Calculated properties

Al₂NP(11-20) surface in P3m1, no. 156, 5.2-Å-thick slab by PBEsol → theoretical minimum vertical band gap 1.564 eV
Ba₂CaBr₆ in Immm, no. 71 by r2SCAN → cell volume per atom 35.6 Å^3/atom
Al2SeS in R3m by rev-vdW-DF2 → bulk modulus 32 GPa
Rh4Pt2AuBe3 in P4mm by PBEsol → theoretical electronic band gap 0.00 eV
Au₃Ge in Fm-3m, no. 225 by WC → theoretical electronic band gap 0.00 eV
HfTiC in R3m, no. 160 by PBEsol → cell volume per atom 14.4 Å^3/atom
Nb₃N₃Br₂F in Pmmn, no. 59 by r2SCAN+rVV10 → magnetization M 0.00 μB per atom
HgSi2O4Cl2 in R-3m by HSE06 → theoretical direct gap E_g^dir 4.66 eV
CsNaO₈I₂ in R-3m, no. 166 by revPBE+D3(BJ) → theoretical minimum vertical band gap 1.892 eV
CsTa₂HO₅ in I4₁md, no. 109 by at 0 K, r2SCAN → largest linear electro-optic coefficient at constant strain 25.44 pm/V, clamped (n³r)_max 230.3 pm/V, max. n³r^S/ε (ε parallel to the field) 6.11 pm/V
CaLaBe₂Si₂ in P-3m1, no. 164 by linear response in PBEsol → λ_e-ph 0.37
NpIr3 in Pm-3m by r2SCAN → ρ 20.44 g/cm3, E_hull (compound itself excluded from the hull) 38 meV per atom, cohesion energy 6.95 eV atom⁻¹, density of states at the Fermi level 1.02 per eV per atom